Simulation summary

Q: What does DFT (r2SCAN) give for orthorhombic PuReB2 [Pnma]?
A: The magnetization M is 0.00 Bohr magnetons per atom.

Task: estimate the SCAN result for Sr2Hg3CdO6 [P63/mcm].
Answer: magnetization M 0.00 Bohr magnetons per atom

Task: estimate the DFT (r2SCAN) result for tetragonal Sc3MgIn4 [I4/mmm].
Answer: magnetization M 0.12 Bohr magnetons per atom

Q: What does r2SCANh give for TbCuTe2 [P3m1] (remark: 4f moments left out)?
A: The magnetization M is 0.00 Bohr magnetons per atom.

Task: estimate the r2SCAN+U+rVV10 result for trigonal Cs2NaMnBr6 [P-3m1].
Answer: magnetization M 0.40 Bohr magnetons per atom

Task: estimate the r2SCAN+U result for rhombohedral Cu2OsSbO6 [R-3].
Answer: magnetization M 0.00 Bohr magnetons per atom

Task: estimate the r2SCAN+D3(BJ) result for trigonal V2Pt2Se5Te3 [P3m1].
Answer: magnetization M 0.23 Bohr magnetons per atom

Q: What does r2SCAN+rVV10 give for B3 calcium monoselenide?
A: The magnetization M is 0.00 Bohr magnetons per atom.

Q: What does DFT (r2SCAN) give for Ti2MnIn [P4/mmm]?
A: The magnetization M is 0.00 Bohr magnetons per atom.

Task: estimate the r2SCAN+U+rVV10 result for Ni2Fe2O3(TeO3)2 [P321].
Answer: magnetization M 0.00 Bohr magnetons per atom

Q: What does DFT (r2SCAN) give for tetragonal Ni4RhPt4 [I4/mmm]?
A: The magnetization M is 0.71 Bohr magnetons per atom.

Q: What does DFT-PBEsol give for monoclinic SrMg9Al3 [C2/m]?
A: The magnetization M is 0.00 Bohr magnetons per atom.

Q: What does r2SCAN+rVV10 give for VSn2TaO8 [Immm]?
A: The magnetization M is 0.17 Bohr magnetons per atom.

Task: estimate the DFT-PBEsol result for trigonal PrAg3Sb2 [P-3m1].
Answer: magnetization M 0.35 Bohr magnetons per atom

Q: What does rVV10 give for CrCl2 [P21]?
A: The magnetization M is 0.00 Bohr magnetons per atom.

Task: estimate the optB86b-vdW result for rhombohedral GeSbTe3 [R3m].
Answer: magnetization M 0.00 Bohr magnetons per atom

Task: estimate the r2SCAN+U result for orthorhombic RbFeO2 (rubidium ferrite) [Pbca].
Answer: magnetization M 0.00 Bohr magnetons per atom

Q: What does r2SCAN+rVV10 give for Cd3TeO5 [Immm]?
A: The magnetization M is 0.00 Bohr magnetons per atom.

Task: estimate the DFT (r2SCAN) result for cubic ScAuSi [F-43m].
Answer: magnetization M 0.00 Bohr magnetons per atom

Task: estimate the DFT (r2SCAN) result for CuAl2-type iron digermanide (remark: in its own antiferromagnetic order).
Answer: magnetization M 0.00 Bohr magnetons per atom

Q: What does DFT (r2SCAN) give for monoclinic SrAlTaO5 [C2/c]?
A: The magnetization M is 0.00 Bohr magnetons per atom.

Q: What does hybrid DFT (HSE06) give for wolframite-type gallium orthotantalate?
A: The magnetization M is 0.00 Bohr magnetons per atom.

Task: estimate the DFT (r2SCAN) result for BaSiO3 [R-3m].
Answer: magnetization M 0.00 Bohr magnetons per atom

Q: What does r2SCAN+U give for tetragonal K3Mn2F7 [I4/mmm]?
A: The magnetization M is 0.00 Bohr magnetons per atom.